At the r2SCAN+rVV10 level, MnSbTe (P21/c) shows a mean Bader effective charge QB of Mn of 0.81 e, a mean Bader effective charge QB of Sb of -0.21 e and a mean Bader effective charge QB of Te of -0.60 e.
At the HSE06 + SOC level, p-type transport in Ta2La2SrN6 (I4/mmm) shows a 900 K Seebeck coefficient when doped to 1e+18 carriers per cubic centimeter of 142 uV/K, a 900 K Seebeck coefficient when doped to 1e+19 carriers per cubic centimeter of 437 uV/K, a 900 K Seebeck coefficient when doped to 1e+20 carriers per cubic centimeter of 262 uV/K and a 900 K Seebeck coefficient when doped to 1e+21 carriers per cubic centimeter of 95 uV/K.
At the HISS level, a Cr_Se center (site 2 of 2) in gamma-indium monoselenide (R3m) (sublattice concentration 1/14) shows a theoretical largest gap near EF of 0.660 eV, a theoretical energy separation between the highest filled and lowest empty states of 0.000 eV, a net spin magnetization integrated over the cell of 4 μB and a largest local spin magnetic moment μ_spin of 4.300 μB. Experiment gives undoped InSe (rhombohedral, R3m) a band gap of 1.32 eV (indirect).
At the r2SCAN level, InPdGe (F-43m) shows a spectral reflectance R(λ) at 450 nm of 72 %, a spectral reflectance R(λ) at 550 nm of 60 %, a spectral reflectance R(λ) at 633 nm of 52 % and a spectral reflectance R(λ) at 650 nm of 51 %.
At the r2SCAN level, ordered ScIn0.5Al0.5 (P4/mmm) shows a largest local spin moment inside an integration sphere of 0.30 μB.
At the rVV10 level, TiVS3Se (P3m1) shows a theoretical VBM–CBM gap of 0.00 eV.
According to r2SCAN+rVV10, PdRbCsCl4 (Pmmm) has a hole mass along the a-axis of 4.4 m₀, a b-axis hole mass mh,b of 19 m₀ and an effective hole mass along the crystallographic c axis of 36 m₀.
At the r2SCAN level, the (010) surface of CsSb2F7 (C2/c) (ending in 2 F over F, from the bulk band edges) shows a VBM depth below vacuum of 7.36 eV.